First-principles data

## La4CuZnRh2O12 (P-1, triclinic)
r2SCAN+U results
mean Bader charge (La): 2.17 e
mean Bader charge (Cu): 1.23 e
mean Bader charge (Zn): 1.39 e
mean Bader charge (Rh): 1.55 e
mean Bader charge (O): -1.20 e

## ZrAu6Al2 (P-3m1, trigonal)
DFT (r2SCAN) results
states at the Fermi level: 0.42 per eV per atom

## LiMgIrSn (F-43m, cubic)
hybrid DFT (HSE06) results
elastic constant C44: 83.73 GPa
Poisson's ratio (Hill average): 0.302
longitudinal speed of sound in a polycrystal: 4.548 km/s
transverse speed of sound in a polycrystal: 2.423 km/s
elastic Debye temperature: 319.4 K

## Rb3U2Ge2O11 (P2_1/c, monoclinic)
r2SCAN+U results
electron density of states mass: 22 m_e
effective density of conduction states at 300 K: 2.6e+21 per cm³
distance to the next conduction band of its spin: 0.00 eV
distance to the conduction bottom of the other spin: 0.01 eV
hole density of states mass: 24 m_e
effective density of valence states at 300 K: 2.9e+21 per cm³